1. cubic perovskite thallium manganese trichloride: r2SCAN meta-GGA (remark: in its own antiferromagnetic order) net moment 0.00 μB/atom
2. Ir₂RhO₆ in P321, No. 150: r2SCAN meta-GGA net moment 0.16 μB/atom
3. In₅Ni₃Zn₂Li₅O₁₅ in Cmcm, No. 63: r2SCAN meta-GGA net moment 0.00 μB/atom
4. CoIr₂W in Ama2, No. 40: GGA-PBEsol net moment 0.05 μB/atom
5. Nb₂Ni₄O₉ in P-3c1, No. 165: r2SCAN+U net moment 0.00 μB/atom
6. NiCuCaTe₃ in P3m1, No. 156: r2SCAN meta-GGA (remark: the magnetic order is undecided) net moment 0.00 μB/atom
7. MnCuKF₆ in P4₂/mmc, No. 131: r2SCAN+U net moment 0.33 μB/atom
8. Mn₂LaSi₂N in Cmmm, No. 65, +1% strain along the [100] axis, no transverse cell relaxation: GGA-PBEsol net moment 0.00 μB/atom
9. Zn₄AgMn in P4/mmm, No. 123: r2SCAN meta-GGA net moment 0.00 μB/atom
10. Fe2Au in I4/mmm: r2SCAN meta-GGA (remark: the magnetic order is undecided) net moment 0.00 μB/atom
11. Ni₂Ge₃O₈ in C2/m, No. 12: r2SCAN+U net moment 0.00 μB/atom
12. SiAs₂S₅ in P2₁/c, No. 14: r2SCAN meta-GGA net moment 0.00 μB/atom
13. CrBiO₄ in P2/c, No. 13: r2SCAN+U+rVV10 net moment 0.17 μB/atom
14. Mg₆Li₄Rb₅H₇F₁₄ in Cmmm, No. 65: r2SCAN+rVV10 net moment 0.00 μB/atom
15. AlInO₃ in Pnma, No. 62: r2SCAN meta-GGA net moment 0.00 μB/atom
16. AlB2P2N in P3m1: r2SCAN meta-GGA net moment 0.00 μB/atom
17. Ni₃K₂Cs₂F₁₀ in I4/mmm, No. 139: r2SCAN+rVV10 net moment 0.00 μB/atom
18. ZnMo in Cmme, No. 67: GGA-PBEsol net moment 0.00 μB/atom
19. MgCr2Se4 in Fd-3m: r2SCAN meta-GGA net moment 0.86 μB/atom
20. YB2C2 in P4/mbm: r2SCAN meta-GGA net moment 0.00 μB/atom
21. Cu2MgF8 in P21/c: r2SCAN meta-GGA net moment 0.00 μB/atom
22. VEu₂SbO₇ in Ima2, No. 46: r2SCAN meta-GGA net moment 1.27 μB/atom
23. Pt₂Co₃Nb₂ in C2/m, No. 12: r2SCAN meta-GGA net moment 0.39 μB/atom
24. MnNa₂GeO₄ in Pc, No. 7: r2SCAN+U net moment 0.00 μB/atom